{"compound": "wurtzite gallium mononitride", "space_group": "P63mc", "system": "Al_Ga–B_Ga pair", "method": "r²SCAN", "donor level (1+/0) above E_v [eV]": -0.35}
{"compound": "InCa3P3", "space_group": "Pnma", "system": "P_In defect", "method": "HSE06", "remark": "further charges may be stable", "transition level (2+/0) above E_v [eV]": 0.71, "transition level (2+/0) below E_c [eV]": 0.97, "acceptor level (0/1-) above E_v [eV]": 1.24, "acceptor level (0/1-) below E_c [eV]": 0.43, "double acceptor level (1-/2-) above E_v [eV]": 1.25, "double acceptor level (1-/2-) below E_c [eV]": 0.43}
{"compound": "CsAs2Se3", "space_group": "Pnma", "system": "Va_As defect, multiplicity 4, Wyckoff letter c, fractional position 0.49, 0.25, 0.78", "method": "r2SCAN+rVV10 with HSE06 band edges", "transition level (1-/3-) above E_v [eV]": 1.35, "transition level (1-/3-) below E_c [eV]": 0.73}
{"compound": "aluminium orthovanadate (AlVO4)", "space_group": "P-1", "system": "Mo_V defect, 2i site at (0.48, 0.2, 0.38)", "method": "DD-RSH-CAM", "remark": "further charges may be stable", "donor level (1+/0) above E_v [eV]": 4.46, "donor level (1+/0) below E_c [eV]": 2.15}
{"compound": "a-O60Sn20Zn20", "system": "B_i defect, average over sites", "method": "r²SCAN", "remark": "the same calculation in HSE06 failed its lab check; a learned potential made the glass; only 3 of 6 sites gave a value", "transition level (3+/1+) above E_v [eV]": 1.17}
{"compound": "tristrontium tungstate (Sr3WO6)", "space_group": "P21/c", "system": "Va_O defect", "method": "DD-RSH-CAM", "remark": "further charges may be stable; From another starting structure this defect rearranged the whole cell, so a lower form exists, its energies are upper limits, and its levels may be wrong", "double donor level (2+/1+) above E_v [eV]": 4.57, "double donor level (2+/1+) below E_c [eV]": 1.38, "donor level (1+/0) above E_v [eV]": 5.02}
{"compound": "α-quartz silicon(IV) oxide", "system": "Al_Si–H_i pair", "method": "HSE06", "remark": "Al_Si–H_i(-2) is lower with its parts further apart", "transition level (0/2-) above E_v [eV]": 6.56, "transition level (0/2-) below E_c [eV]": 1.22}
{"compound": "cassiterite (tin(IV) oxide)", "system": "In_Sn–In_Sn pair", "method": "PBE0", "donor level (1+/0) above E_v [eV]": 0.59, "acceptor level (0/1-) above E_v [eV]": 1.01, "double acceptor level (1-/2-) above E_v [eV]": 1.55}
{"compound": "Sr3SiO", "space_group": "Pnma", "system": "Dy_Sr defect, multiplicity 4, Wyckoff letter c, fractional position 0.01, 0.25, 0.06", "method": "r2SCAN+rVV10 with HSE06 band edges", "remark": "4f levels left out", "donor level (1+/0) above E_v [eV]": 0.70, "donor level (1+/0) below E_c [eV]": 0.01}
{"compound": "ordered InAs0.5P0.5", "space_group": "P-4m2", "system": "Mg_In defect", "method": "r2SCAN+rVV10 with HSE06 band edges", "acceptor level (0/1-) above E_v [eV]": 0.02, "acceptor level (0/1-) below E_c [eV]": 0.86}
{"compound": "3R-gallium monoselenide", "system": "Sb_Se defect, Wyckoff site 3a, x = 0, y = 0, z = 0.29", "method": "r2SCAN+rVV10 with HSE06 band edges", "acceptor level (0/1-) above E_v [eV]": 0.14, "acceptor level (0/1-) below E_c [eV]": 1.70}
{"compound": "caesium hexafluorohafnate (Cs2HfF6)", "space_group": "P-3m1", "system": "Al_Hf defect", "method": "HSE06", "remark": "further charges may be stable", "acceptor level (0/1-) above E_v [eV]": 2.32, "acceptor level (0/1-) below E_c [eV]": 7.26}